DFT results

SrAuInGa2 (Imm2) | r²SCAN | Au 5d orbital occupancy per atom 9.6 | centroid of the occupied Au 5d PDOS (EF = 0) -5.05 eV | In 5s orbital occupancy per atom 1.1 | centroid of the occupied In 5s PDOS (EF = 0) -5.75 eV | In 5p orbital occupancy per atom 2.2 | centroid of the occupied In 5p PDOS (EF = 0) -3.39 eV
LaPt3Ge (I4mm) | r²SCAN | Ge 4s orbital occupancy per atom 1.4 | centroid of the occupied Ge 4s PDOS (EF = 0) -9.81 eV | Ge 4p orbital occupancy per atom 2.7 | centroid of the occupied Ge 4p PDOS (EF = 0) -4.41 eV
CoTaTe5 (Cmcm) | r2SCAN+rVV10 | Te 5p orbital occupancy per atom 4.1 | centroid of the occupied Te 5p PDOS (EF = 0) -3.04 eV
Ti2NbIr (Ama2) | r²SCAN | Ti 3d orbital occupancy per atom 2.9 | centroid of the occupied Ti 3d PDOS (EF = 0) -1.46 eV | Nb 4d orbital occupancy per atom 4.4 | centroid of the occupied Nb 4d PDOS (EF = 0) -2.01 eV | Ir 5d orbital occupancy per atom 7.9 | centroid of the occupied Ir 5d PDOS (EF = 0) -3.22 eV
Ba6Pd2AgAu (R3) | r²SCAN | Au 5d orbital occupancy per atom 9.8 | centroid of the occupied Au 5d PDOS (EF = 0) -4.79 eV
ScCo2AlC (Cmcm) | r²SCAN | Sc 3d orbital occupancy per atom 1.8 | centroid of the occupied Sc 3d PDOS (EF = 0) -2.49 eV | Co 3d orbital occupancy per atom 7.9 | centroid of the occupied Co 3d PDOS (EF = 0) -2.05 eV | Al 3p orbital occupancy per atom 2.4 | centroid of the occupied Al 3p PDOS (EF = 0) -3.00 eV
beta-Be3N2 | r²SCAN | N 2p orbital occupancy per atom 4.4 | N 2p-band center vs. VBM (occupied states) -3.19 eV
CaCo2GeAs (I4mm) | r²SCAN | As 4s orbital occupancy per atom 1.6 | centroid of the occupied As 4s PDOS (EF = 0) -12.15 eV | As 4p orbital occupancy per atom 4.0 | centroid of the occupied As 4p PDOS (EF = 0) -4.39 eV
Mg3PtIn3Ge2 (P-62m) | r²SCAN | Ge 4s orbital occupancy per atom 1.5 | centroid of the occupied Ge 4s PDOS (EF = 0) -8.58 eV | Ge 4p orbital occupancy per atom 3.6 | centroid of the occupied Ge 4p PDOS (EF = 0) -2.85 eV
C9H14Br5Cu2N (P-1) | r2SCAN+rVV10 | N 2p orbital occupancy per atom 2.4 | N 2p-band center vs. VBM (occupied states) -6.83 eV | H 1s orbital occupancy per atom 0.6 | H 1s-band center vs. VBM (occupied states) -5.77 eV | Cu 3d orbital occupancy per atom 9.5 | Cu 3d-band center vs. VBM (occupied states) -2.17 eV
C14H10BrN3O3S (P-1) | r2SCAN+rVV10 | N 2p orbital occupancy per atom 3.0 | N 2p-band center vs. VBM (occupied states) -6.91 eV | S 3p orbital occupancy per atom 4.4 | S 3p-band center vs. VBM (occupied states) -1.40 eV | Br 4p orbital occupancy per atom 5.0 | Br 4p-band center vs. VBM (occupied states) -2.46 eV
C9H11ClN4 (P-1) | r2SCAN+rVV10 | Cl 3p orbital occupancy per atom 5.0 | Cl 3p-band center vs. VBM (occupied states) -3.47 eV
TiRhPdGe (I-4m2) | r²SCAN | Ge 4s orbital occupancy per atom 1.4 | centroid of the occupied Ge 4s PDOS (EF = 0) -9.70 eV | Ge 4p orbital occupancy per atom 3.0 | centroid of the occupied Ge 4p PDOS (EF = 0) -4.15 eV
MnPd2Pt5 (I4/mmm) | r²SCAN | Mn 3d orbital occupancy per atom 5.5 | centroid of the occupied Mn 3d PDOS (EF = 0) -2.83 eV | Pd 4d orbital occupancy per atom 9.3 | centroid of the occupied Pd 4d PDOS (EF = 0) -2.68 eV | Pt 5d orbital occupancy per atom 9.0 | centroid of the occupied Pt 5d PDOS (EF = 0) -3.36 eV
Y5MgIn4 (P4/mmm) | r²SCAN | Y 4d orbital occupancy per atom 2.2 | centroid of the occupied Y 4d PDOS (EF = 0) -1.73 eV | In 5s orbital occupancy per atom 1.2 | centroid of the occupied In 5s PDOS (EF = 0) -5.88 eV | In 5p orbital occupancy per atom 2.3 | centroid of the occupied In 5p PDOS (EF = 0) -2.14 eV
alpha-UOF4 | r²SCAN | F 2p orbital occupancy per atom 5.3 | F 2p-band center vs. VBM (occupied states) -2.30 eV